{"formula": "orthorhombic intermetallic MgFeZn", "sg": "Imma, #74", "xc": "DFT (r2SCAN)", "mean Bader atomic volume of magnesium [Å^3]": 6.4, "mean Bader atomic volume of iron [Å^3]": 19.8, "mean Bader atomic volume of zinc [Å^3]": 19.9}
{"formula": "SrCo2V2O8", "sg": "I41cd", "xc": "r2SCAN+U", "mean Bader atomic volume of strontium [Å^3]": 17.2, "mean Bader atomic volume of cobalt [Å^3]": 8.8, "mean Bader atomic volume of vanadium [Å^3]": 7.4, "mean Bader atomic volume of oxygen [Å^3]": 13.7}
{"formula": "A15 Mo3Si", "xc": "DFT (r2SCAN)", "mean Bader atomic volume of molybdenum [Å^3]": 14.6, "mean Bader atomic volume of silicon [Å^3]": 14.6}
{"formula": "CsEu(SeO4)2", "sg": "R-3", "xc": "DFT (r2SCAN)", "mean Bader atomic volume of cesium [Å^3]": 37.8, "mean Bader atomic volume of europium [Å^3]": 15.7, "mean Bader atomic volume of selenium [Å^3]": 8.5, "mean Bader atomic volume of oxygen [Å^3]": 18.5}
{"formula": "C14H12ClNO2", "sg": "P-1", "xc": "r2SCAN+rVV10", "mean Bader atomic volume of carbon [Å^3]": 9.8, "mean Bader atomic volume of hydrogen [Å^3]": 5.8, "mean Bader atomic volume of oxygen [Å^3]": 16.0, "mean Bader atomic volume of nitrogen [Å^3]": 13.6, "mean Bader atomic volume of chlorine [Å^3]": 29.2}
{"formula": "tetragonal intermetallic BaMgAu2Sn", "sg": "I-4m2, #119", "xc": "DFT (r2SCAN)", "mean Bader atomic volume of barium [Å^3]": 27.2, "mean Bader atomic volume of magnesium [Å^3]": 7.7, "mean Bader atomic volume of gold [Å^3]": 33.1, "mean Bader atomic volume of tin [Å^3]": 26.8}
{"formula": "monoclinic barium cobalt ruthenium oxide (Ba3Co2RuO9)", "sg": "Cm, #8", "xc": "r2SCAN+U", "mean Bader atomic volume of barium [Å^3]": 21.9, "mean Bader atomic volume of cobalt [Å^3]": 6.9, "mean Bader atomic volume of ruthenium [Å^3]": 9.7, "mean Bader atomic volume of oxygen [Å^3]": 12.1}
{"formula": "cubic francium potassium yttrium fluoride (Fr2KYF6)", "sg": "Fm-3m, #225", "xc": "DFT (r2SCAN)", "mean Bader atomic volume of francium [Å^3]": 40.0, "mean Bader atomic volume of potassium [Å^3]": 18.4, "mean Bader atomic volume of yttrium [Å^3]": 12.1, "mean Bader atomic volume of fluorine [Å^3]": 17.4}
{"formula": "orthorhombic yttrium rhodium germanide (Y6Rh2Ge)", "sg": "Immm, #71", "xc": "DFT (r2SCAN)", "mean Bader atomic volume of yttrium [Å^3]": 21.0, "mean Bader atomic volume of rhodium [Å^3]": 31.4, "mean Bader atomic volume of germanium [Å^3]": 39.7}
{"formula": "triclinic (O2)RhF6", "sg": "P-1, #2", "xc": "r2SCAN+rVV10", "mean Bader atomic volume of rhodium [Å^3]": 9.0, "mean Bader atomic volume of oxygen [Å^3]": 13.0, "mean Bader atomic volume of fluorine [Å^3]": 14.0}
{"formula": "triclinic C14H14Cl2HgN2O", "sg": "P-1, #2", "xc": "r2SCAN+rVV10", "mean Bader atomic volume of nitrogen [Å^3]": 13.1, "mean Bader atomic volume of hydrogen [Å^3]": 6.4, "mean Bader atomic volume of mercury [Å^3]": 23.3, "mean Bader atomic volume of carbon [Å^3]": 10.0, "mean Bader atomic volume of oxygen [Å^3]": 14.5, "mean Bader atomic volume of chlorine [Å^3]": 33.0}
{"formula": "orthorhombic Ag2SnSbS4", "sg": "Pmn2_1, #31", "xc": "r2SCAN+rVV10", "mean Bader atomic volume of silver [Å^3]": 18.2, "mean Bader atomic volume of tin [Å^3]": 18.9, "mean Bader atomic volume of antimony [Å^3]": 20.0, "mean Bader atomic volume of sulfur [Å^3]": 22.8}